Computed values

With r2SCAN+rVV10, we obtain for FrCoS$_2$ (Immm) a magnetization of 0.060 T and a spin polarization at E$_F$ of -1 %.
Calculations on CS$_{14}$ (R$\bar{3}$m) (under 1.5 GPa pressure) with BEEF-vdW yield a calculated band gap E$_g$ of 2.44 eV.
With r2SCAN+rVV10, we obtain for cubic barium telluride (100) covered by trigonal lanthanum oxysulfide (0001), coincidence cell 2 a work of separation W$_{sep}$ of 0.490 J/m², a closest atomic contact across the interface of 2.73 angstrom and an interface dipole of -0.337 eV.
With r²SCAN, we obtain for Co$_2$Ni$_3$In (Cmmm) an average volume per atom of 12.1 A^3/atom.